First-principles data

GGA-PBEsol predicts that tetragonal IrFeNb2 (P4/mmm) (on the lattice of Hf2FeIr) (remark: doubtful) has a magnetocrystalline anisotropy (positive for an easy axis) of 0.080 meV/atom and a magnetocrystalline anisotropy per volume (positive for an easy axis) of 0.796 MJ/m³.